Computed values

When Sr2ZnAs2 [Cmc2_1] (calculated at 300 K) is calculated with r2SCAN+rVV10, the frequency at which the normalised accumulated lattice thermal conductivity reaches 50% is 42 cm-1 and the frequency at which the normalised accumulated lattice thermal conductivity reaches 90% is 125 cm-1.
We ran r2SCAN+rVV10 on Ba2ZnS3 [Pnma] (calculated at 300 K) and found that its frequency at which the normalised accumulated lattice thermal conductivity reaches 50% is 38 cm-1 and its frequency at which the normalised accumulated lattice thermal conductivity reaches 90% is 91 cm-1.
When NaBaP3O9 [P2_12_12_1] (calculated at 300 K) is calculated with r2SCAN, the frequency at which the normalised accumulated lattice thermal conductivity reaches 50% is 36 cm-1.
When LiGdP4O12 [C2/c] (calculated at 300 K) is calculated with r2SCAN, the frequency at which the normalised accumulated lattice thermal conductivity reaches 50% is 51 cm-1 and the frequency at which the normalised accumulated lattice thermal conductivity reaches 90% is 170 cm-1.
We ran r2SCAN+U on NiAs2O6 [P-31m] (calculated at 600 K) and found that its frequency at which the normalised accumulated lattice thermal conductivity reaches 50% is 107 cm-1 and its frequency at which the normalised accumulated lattice thermal conductivity reaches 90% is 317 cm-1.
When FePt2O6 [P-31m] (calculated at 600 K) is calculated with r2SCAN, the frequency at which the normalised accumulated lattice thermal conductivity reaches 50% is 93 cm-1 and the frequency at which the normalised accumulated lattice thermal conductivity reaches 90% is 313 cm-1.
When Ca7SnN6 [Ibam] (calculated at 600 K) is calculated with r2SCAN, the frequency at which the normalised accumulated lattice thermal conductivity reaches 50% is 63 cm-1 and the frequency at which the normalised accumulated lattice thermal conductivity reaches 90% is 241 cm-1.
When BaSr3Sn2 [Pmc2_1] (calculated at 300 K) is calculated with r2SCAN, the frequency at which the normalised accumulated lattice thermal conductivity reaches 50% is 30 cm-1 and the frequency at which the normalised accumulated lattice thermal conductivity reaches 90% is 83 cm-1.